Calculated properties

LaAl2In3Te6 (Cm)
functional: DFT (LDA)
unit cell volume (24 atoms): 703.2 Å³
volume per atom: 29.30 Å³

TaCo (C2)
functional: DFT-r2SCAN
unit cell volume: 732.2 Å³
number of atoms in the cell: 52
volume per atom: 14.08 Å³

CaScCu2Sn2 (P-3m1)
functional: DFT-r2SCAN
unit cell volume (Z = 1): 127.0 Å³

Pb2ZrNbO6 (P4/mmm)
functional: DFT-PBEsol
unit cell volume (10 atoms): 137.0 Å³
volume per atom: 13.70 Å³

Y2NiAl4Si2 (I4/mmm)
functional: DFT-r2SCAN
unit cell volume (18 atoms): 322.2 Å³

C12H12O4 (C2/m)
functional: HSE06+D3(BJ)
unit cell volume: 498.4 Å³
number of formula units Z: 2
volume per atom: 8.900 Å³

NbW2S6 (Cm)
functional: r2SCAN+D3(BJ)
unit cell volume: 328.9 Å³
number of atoms in the cell: 18

Ga2PSb (I-42d)
functional: PET-OMAD-S (machine-learned potential)
unit cell volume: 380.7 Å³
number of formula units Z: 4

In2Ga2Al2SbAs5 (C2)
functional: DFT-PBEsol
unit cell volume (24 atoms): 612.2 Å³

stannite copper zinc germanium sulfide
functional: CHGNet 0.3.0 (machine-learned potential)
unit cell volume (Z = 2): 304.8 Å³
volume per atom: 19.05 Å³

LiYS2 (R-3m)
functional: PET-OMAD-S (machine-learned potential)
unit cell volume (hexagonal axes, 12 atoms): 235.1 Å³

Li3SrInTe4 (P-43m)
functional: DFT-r2SCAN
unit cell volume (9 atoms): 305.5 Å³

GdHfN2 (R-3m)
functional: DFT-r2SCAN
unit cell volume (hexagonal axes): 158.0 Å³
number of atoms in the cell: 12
volume per atom: 13.17 Å³

Ti2PtPdSi2 (Pmn21)
functional: PET-OMat-S (machine-learned potential)
unit cell volume: 179.4 Å³
number of formula units Z: 2

Li5Ta24Se49 (P3m1)
functional: r2SCAN+rVV10
unit cell volume: 1716 Å³
number of atoms in the cell: 78

MgZnO2 (P3m1)
functional: DFT-r2SCAN
unit cell volume: 47.23 Å³
number of formula units Z: 1